Crystal; Space group; Method; Result
Al₂Cu₄Y₃; Amm2; r²SCAN; "cell volume V 334.4 Å³; number of formula units Z 2"
GeLaPPd; P4/nmm; r2SCAN+D3(BJ)-ATM; "cell volume V 169.8 Å³; number of formula units Z 2"
HfZrSnS2Se4; Cm; rev-vdW-DF2; cell volume V (Z = 4) 878.5 Å³
In₂O₄Sn; P2₁/c; r2SCAN+rVV10; "cell volume V 225.1 Å³; number of formula units Z 2; volume per atom 16.08 Å³"
beta-germanium nitride; -; PET-MAD-S 1.6 (machine-learned potential); "cell volume V 172.3 Å³; number of atoms in the cell 14"
BiIn3Se2Te4; Cm; PBE+D3(BJ); cell volume V (20 atoms) 582.1 Å³
Ga₄SSeTe₂; R3m; HSE06+D3(BJ); "cell volume V (hexagonal axes) 608.2 Å³; number of formula units Z 3; volume per atom 25.34 Å³"
H₄IN; Imm2; r2SCAN+D3(BJ)-ATM; "cell volume V 187.6 Å³; number of formula units Z 2"